DFT results

crystal & theory & E_exf [meV/Å^2] & exfoliation energy E_exf (dispersion term omitted) [meV/Å^2] \\
\hline
CdI2-type HfTe2 & r2SCAN+D4 & 15.0 & 5.14 \\